La₂ScFeO₆ in P-6m2, no. 187 by SevenNet-0 (machine-learned potential) (remark: not the ground state) => unit cell volume 149.7 Å³, number of formula units Z 1, volume per atom 14.97 Å³